O3-LiCrO$_{2}$, neutral oxygen vacancy / r²SCAN+U / change in total cell magnetization due to one vacancy 0.00 Bohr magnetons
Ni4Nb2O9 in Pbcn, neutral O vacancy / r²SCAN+U / change in total cell magnetization due to one vacancy 0.00 Bohr magnetons
MgMo$_{3}$S$_{4}$ in P$\bar{1}$, neutral sulfur vacancy / r2SCAN / change in total cell magnetization due to one vacancy 0.00 Bohr magnetons
KDyO2 in #166, neutral O-site vacancy (V_O) / r2SCAN (remark: 4f moments left out) / change in total cell magnetization due to one vacancy 0.00 Bohr magnetons
SrLa$_{2}$Al$_{3}$O$_{9}$ in P$\bar{3}$m1, neutral oxygen vacancy / r2SCAN / change in total cell magnetization due to one vacancy -3.88 Bohr magnetons
YBi3Ru4O14 in R-3m, neutral O vacancy / r2SCAN / change in total cell magnetization due to one vacancy -0.36 Bohr magnetons
CuBeGaSe$_{3}$ in Cc, neutral copper vacancy / r2SCAN / change in total cell magnetization due to one vacancy 0.00 Bohr magnetons
YInS$_{2}$ in R$\bar{3}$m, neutral indium vacancy / r²SCAN+rVV10 / change in total cell magnetization due to one vacancy 0.00 Bohr magnetons
Y3HfIr4 in P4/mmm, neutral Y vacancy / r2SCAN / change in total cell magnetization due to one vacancy 0.00 Bohr magnetons
ScZrC in F$\bar{4}$3m, neutral carbon vacancy / r2SCAN / change in total cell magnetization due to one vacancy 0.00 Bohr magnetons
Sr$_{3}$SnSeS$_{3}$ in Cm, neutral selenium vacancy / r2SCAN / change in total cell magnetization due to one vacancy 0.00 Bohr magnetons
TiV$_{2}$C$_{2}$ in R$\bar{3}$m, neutral carbon vacancy / r2SCAN / change in total cell magnetization due to one vacancy 0.00 Bohr magnetons